{"formula": "Mg2SiO4", "sg": "#164", "case": "Mg-on-Si antisite (Mg(Si)), in the growth regime where the defect forms most readily", "xc": "r2SCAN with HSE06 band edges", "remark": "further charges may be stable", "defect formation energy of the -1 charge state for EF at the valence band edge [eV]": 6.07, "defect formation energy of the -2 charge state for EF at the valence band edge [eV]": 9.21}